Computed values

Crystal  Space group  Functional  Result
TiNbGaC  P-3m1  SCAN+rVV10  volume of the unit cell 111.0 Å³; number of atoms in the cell 8
Co5Mo3  R32  DFT-LDA  volume of the unit cell (hexagonal axes) 282.4 Å³; number of atoms in the cell 24
2H-SnS2  P-3m1  CHGNet 0.3.0+D3(BJ) (machine-learned potential)  volume of the unit cell 67.57 Å³; number of atoms in the cell 3; volume per atom 22.52 Å³
SrMgAg2Zn2  P-3m1  r²SCAN  volume of the unit cell 130.1 Å³; number of formula units Z 1
Zr3GeO8  C2/m  r²SCAN  volume of the unit cell 286.3 Å³; number of atoms in the cell 24
HoPtAl  Pnma  r²SCAN  volume of the unit cell (12 atoms) 231.2 Å³
NbNi4Zn5  P4/mmm  r²SCAN  volume of the unit cell 124.3 Å³; number of formula units Z 1
NiRh3Al8  Pm-3m  DFT-LDA  volume of the unit cell 189.0 Å³; number of atoms in the cell 12
Ge3SnC6  R3m  vdW-DF2  volume of the unit cell (hexagonal axes, 30 atoms) 394.3 Å³
Ca2AlNbO6  R-3  r²SCAN  volume of the unit cell (hexagonal axes) 333.3 Å³; number of atoms in the cell 30
tetragonal TlInSe2  I4/mcm  PET-OMAD-S (machine-learned potential)  volume of the unit cell (16 atoms) 434.1 Å³
Sn4Ge2Se3Te3  P2/m  PET-MAD-S 1.6 (machine-learned potential)  volume of the unit cell (Z = 1) 336.5 Å³; volume per atom 28.04 Å³
rock-salt HfC  Fm-3m  GGA-PBE  volume of the unit cell (Z = 4) 101.0 Å³
NiWO4  P2/c  SevenNet-l3i5 (machine-learned potential)  volume of the unit cell 134.9 Å³; number of formula units Z 2
cubic Laves phase ZrCo2  -  r²SCAN+D3  volume of the unit cell 329.8 Å³; number of atoms in the cell 24
Li2Pb2PSb  R3m  DFT-LDA  volume of the unit cell (hexagonal axes) 461.0 Å³; number of formula units Z 3